Computed values

According to r2SCAN, BiPd6O8 in Fm-3m has an energy above hull of 0.0 meV/atom, a cohesive energy of 4.03 eV/atom, a states at Fermi level of 0.33 per eV per atom, an unenhanced Sommerfeld coefficient of 11.9 mJ/(mol K²), a density of 7.23 g/cm³ and a formation energy with spin-orbit coupling of -0.688 eV/atom.

At the r2SCAN+rVV10, harmonic level, maslovite (BiPtTe) shows a top of the phonon spectrum by r2SCAN of 153 cm⁻¹, a vibrational entropy at 298 K by r2SCAN of 133.2 J/(mol K), a most imaginary phonon (negative, or 0 if there is none) by r2SCAN of 0 cm⁻¹, a root-mean-square displacement of Te along one axis at 0 K by r2SCAN of 0.0361 Å, a mean frequency of Te's vibrations by r2SCAN of 120 cm⁻¹ and a mean force constant of Te by r2SCAN of 118 N/m.

At the r2SCAN level, NiCuSn2 in P21/m shows an energy above hull of 106 meV/atom, a cohesive energy of 3.78 eV/atom, a states at Fermi level of 0.35 per eV per atom, an unenhanced Sommerfeld coefficient of 3.28 mJ/(mol K²), a density of 8.76 g/cm³ and a formation energy with spin-orbit coupling of -0.010 eV/atom.

At the r2SCAN level, Ba2LaReO6 in Fm-3m shows an energy above hull of 41 meV/atom, a cohesive energy of 6.07 eV/atom, a states at Fermi level of 0.42 per eV per atom, an unenhanced Sommerfeld coefficient of 9.8 mJ/(mol K²), a density of 7.22 g/cm³ and a formation energy with spin-orbit coupling of -2.812 eV/atom.

At the PBEsol+DMFT level, the (100) surface of B19 TiAu (4.6 Å thick film) shows an electronic heat capacity coefficient γ of 19.410 mJ/(mol K²).

According to r2SCAN, harmonic, Gd3Pd4Zn4 in Immm has a ratio of the lowest phonon gap's upper edge to its lower (1 if there is no gap) by r2SCAN of 1, a zero-point energy by r2SCAN of 21.3 meV per atom and a vibrational entropy at 298 K by r2SCAN of 471 J/(mol K).

At the r2SCAN, harmonic level, ordered Ga0.75Al0.25N in Pmn21 shows a ratio of the lowest phonon gap's upper edge to its lower (1 if there is no gap) by r2SCAN of 1.16, a zero-point energy by r2SCAN of 83.4 meV per atom and a vibrational entropy at 298 K by r2SCAN of 28.8 J/(mol K).

At the r2SCAN level, Pt5ZnAs in P4/mmm shows an energy above hull of 0.0 meV/atom, a cohesive energy of 5.03 eV/atom, a states at Fermi level of 0.46 per eV per atom, an unenhanced Sommerfeld coefficient of 7.56 mJ/(mol K²), a density of 16.9 g/cm³ and a formation energy with spin-orbit coupling of -0.315 eV/atom.